DFT results

| Formula | Space group | System | Method | Remark | Result | experiment |
|---|---|---|---|---|---|---|
| AsTe | Fm-3m | - | OFR2 | - | density of states within about 0.2 eV of the Fermi energy 0.499 states/eV per atom; ⟨v<sub>F</sub>⟩ 15.31 10⁵ m/s | - |
| Mg<sub>4</sub>RhPd | P4/mmm | - | r2SCAN | - | ω<sub>p</sub> 5.66 eV; rms electron group velocity at E<sub>F</sub> 8.15 ×10⁵ m/s; figure of merit ρ<sub>0λ</sub> 13.0 ×10⁻¹⁶ Ω m²; smallest principal plasma frequency 5.41 eV; maximum Drude plasma frequency 6.12 eV; ρλ product along the best axis 12.6 ×10⁻¹⁶ Ω m² | - |
| a-ZrO<sub>2</sub>–PtZn interface | - | - | r2SCAN with HSE06 band edges | a learned potential made the glass; doubtful | Schottky barrier to the valence band 3.528 eV | - |
| HfZr<sub>2</sub>Ni<sub>9</sub> | P4/mmm | - | r2SCAN | - | NN Hf–Ni separation 2.61 Å; closest Ni–Ni contact distance 2.61 Å; NN Zr–Ni separation 2.62 Å | - |
| KMgScS<sub>3</sub> | P2<sub>1</sub>/m | - | r2SCAN+rVV10 | - | distance to the convex hull 108 meV per atom; E<sub>coh</sub> per atom 4.53 eV per atom; volumetric mass density 2.33 g/cc | - |
| SrLa<sub>2</sub>Co<sub>3</sub>O<sub>9</sub> | P1 | - | r2SCAN+U | - | mean Sr Bader volume 15.2 Å^3; mean La Bader volume 17.0 Å^3; mean Co Bader volume 6.9 Å^3; mean O Bader volume 11.2 Å^3 | - |
| NbPd<sub>9</sub>Cu<sub>2</sub> | P4/mmm | - | r2SCAN | - | modulus of rigidity (G) 61.0 GPa; Young's modulus E 165 GPa; lateral contraction ratio ν 0.35; volumetric mass density 11.2 g/cc; bulk modulus under hydrostatic loading 184 GPa; A^U 1.0 | - |
| LaYCo<sub>2</sub> | Amm2 | - | r2SCAN | - | magnetization M 0.00 μB per atom | - |
| ScCuBeP<sub>2</sub> | P3m1 | - | r2SCAN | - | ΔE<sub>f</sub> -0.85 eV per atom | - |
| LaAlNpO6 | P-31c | - | r2SCAN shifted to the HSE06 gap | - | refractive index extrapolated to infinite wavelength 2.02; optical permittivity ε<sub>opt</sub> 4.08; refractive index at a wavelength of 589 nm 2.07; Δn(λ → ∞) 0.098; birefringence at 589 nm 0.109; Abbe's number 28 | - |
| EuCu<sub>2</sub>Ga<sub>3</sub> | P6/mmm | - | r2SCAN | - | ρλ along the worst axis 16.9 ×10⁻¹⁶ Ω m² | - |
| CuGa(SO<sub>4</sub>)<sub>2</sub> | C2/m | CB electrons | HSE06+SOC | - | thermoelectric power at 900 K and a carrier density of 1e+18 cm⁻³ -562 μV/K; thermoelectric power at 900 K and a carrier density of 1e+19 cm⁻³ -365 μV/K; thermoelectric power at 900 K and a carrier density of 1e+20 cm⁻³ -180 μV/K | - |
| Hf<sub>2</sub>SnB | R-3m | - | r2SCAN | - | electric field gradient V<sub>zz</sub> at Hf 8.36 ×10²¹ V/m²; asymmetry parameter η of the Hf EFG tensor 0.00; abs(C<sub>Q</sub>) for Hf 681 MHz; Hf NQR frequency ν<sub>NQR</sub> (highest line) 146 MHz; electric field gradient V<sub>zz</sub> at Sn -33.3 ×10²¹ V/m²; asymmetry parameter η of the Sn EFG tensor 0.00 | - |
| K<sub>2</sub>PuW<sub>3</sub>O<sub>12</sub> | R-3m | - | r2SCAN shifted to the HSE06 gap | - | refractive index extrapolated to infinite wavelength 2.10; optical permittivity ε<sub>opt</sub> 4.42; refractive index at a wavelength of 589 nm 2.20; Δn(λ → ∞) 0.117; birefringence at 589 nm 0.163; Abbe's number 11 | - |
| Mg<sub>4</sub>Pt | Pbam | - | r2SCAN | - | ΔE<sub>f</sub> -0.40 eV per atom | - |
| ordered AgGaS<sub>0.5</sub>Te<sub>1.5</sub> | C2 | - | HSE06 | - | minimum optical phonon frequency ω<sub>min</sub> at the Γ point (imaginary modes negative) 33.00 1/cm | - |
| AgZn3Ga | Cmcm | - | r2SCAN | - | volume 15.7 Å^3/atom | - |
| Rh<sub>2</sub>PtCoAl<sub>4</sub> | R-3m | - | r2SCAN+SOC | - | magnetization M 0.20 μB per atom | - |
| Hf<sub>3</sub>VFe<sub>4</sub> | P4/mmm | - | r2SCAN | - | C<sub>abs</sub>/V of a small sphere in water (400–700 nm) 12 μm²/μm³; C<sub>abs</sub>/V of a small sphere in water (700–1350 nm) 5.5 μm²/μm³ | - |
| Sc<sub>2</sub>MoNi<sub>9</sub> | P4/mmm | - | r2SCAN | - | modulus of rigidity (G) 91.3 GPa; Young's modulus E 235 GPa; lateral contraction ratio ν 0.29; volumetric mass density 8.17 g/cc; bulk modulus under hydrostatic loading 186 GPa; A^U 0.32 | - |
| CsPaPuO6 | Imma | - | r2SCAN | - | E(next same-spin CB) − E(lowest CB) 0.04 eV; effective hole mass 12 mₑ | - |
| Hf<sub>2</sub>Ta<sub>2</sub>Rh | I4/mmm | - | r2SCAN | metallic, and in good metals electrons carry most of the heat | bulk/shear modulus ratio 2.68; compressional wave velocity 4.16 km/s; speed of sound (transverse waves) 2.08 km/s; average sound velocity 2.33 km/s; Debye characteristic temperature 263 K; minimum lattice thermal conductivity κ<sub>min</sub> 0.67 W m⁻¹ K⁻¹ | - |
| ordered CdS<sub>0.25</sub>Se<sub>0.75</sub> | P4/mmm | - | PBEsol | - | ΔE<sub>f</sub> -0.48 eV per atom | - |
| CrAsS<sub>4</sub> | C2/m | - | r2SCAN+rVV10 | - | m<sub>h</sub>* (∥ b) 0.88 mₑ; effective hole mass along a direction tilted 17° from the c axis 1.5 mₑ; m* of holes at 17° from the normal to (100) 3.1 mₑ | - |
| simple cubic Bi | - | - | r2SCAN+rVV10 | - | volumetric mass density 10.24 g/cc; ΔE vs. competing phases 54 meV per atom; E<sub>coh</sub> per atom 2.47 eV per atom; DOS at the Fermi level 0.53 per eV per atom | Bi (R-3m): cohesive energy 208 kJ/mol (enthalpy of atomization); Bi (arsenic structure, R-3m): density 9.75 g/cm³ |
| Li2MgZnN2 | R3m | - | WC | - | hole eff. mass (directional harmonic avg.) 0.460 mₑ | - |
| CaRh<sub>3</sub>Ga<sub>2</sub> | P6/mmm | - | r2SCAN+SOC | doubtful | density of states within about 0.2 eV of the Fermi energy 0.492 states/eV per atom | - |
| HfSe2 | R-3m | - | r2SCAN+rVV10 | - | 1D u<sub>rms</sub>(Hf) at 0 K 0.035 Å; 1D u<sub>rms</sub>(Se) at 0 K 0.041 Å | - |
| sulvanite-type Cu<sub>3</sub>NbS<sub>4</sub> | - | - | r2SCAN+SOC | - | 900 K thermoelectric power (TEP) without doping 55 μV/K | - |
| PaSbO5 | Pmma | - | r2SCAN | - | ΔE<sub>f</sub> -2.61 eV per atom | - |
| Na<sub>3</sub>Ni<sub>2</sub>PtO<sub>6</sub> | C2/m | - | r2SCAN+U | - | N(E<sub>F</sub>) with SOC 0.50 per eV per atom | - |
| MgTiAu4 | P4/mmm | (110) surface, 9.6 Å film | PBEsol | - | electron work function 4.51 eV | - |